{"compound": "orthorhombic ordered CrAs0.75P0.25", "space_group": "Pmm2", "method": "r2SCAN", "magnetic moment [μB/atom]": 0.00}
{"compound": "tetragonal CrNi2Ga2", "space_group": "P4/nmm", "method": "r2SCAN", "magnetic moment [μB/atom]": 0.00}
{"compound": "RbEuF3", "space_group": "R-3c", "method": "r2SCAN", "magnetic moment [μB/atom]": 1.40}
{"compound": "orthorhombic Hf2ZrSi2", "space_group": "Pmc21", "method": "r2SCAN", "magnetic moment [μB/atom]": 0.00}
{"compound": "YCu3O3", "space_group": "Pnna", "method": "HSE06", "magnetic moment [μB/atom]": 0.00}
{"compound": "monoclinic NaSrPu2Te4", "space_group": "P2/m", "method": "r²SCAN+rVV10", "magnetic moment [μB/atom]": 1.38}
{"compound": "tetragonal Hf2NbIn", "space_group": "P4/mmm", "method": "r2SCAN", "magnetic moment [μB/atom]": 0.00}
{"compound": "La4MnGa12", "space_group": "Im-3m", "method": "r2SCAN", "magnetic moment [μB/atom]": 0.00}
{"compound": "orthorhombic CePu3P4", "space_group": "Cmmm", "method": "r2SCAN", "magnetic moment [μB/atom]": 1.98}
{"compound": "Ca2PbNpO6", "space_group": "R3", "method": "r²SCAN+U", "magnetic moment [μB/atom]": 0.00}
{"compound": "Ca4Te3S", "space_group": "R3m", "method": "r2SCAN", "magnetic moment [μB/atom]": 0.00}
{"compound": "orthorhombic CdTiO3", "space_group": "Pnma", "method": "HSE06", "magnetic moment [μB/atom]": 0.00}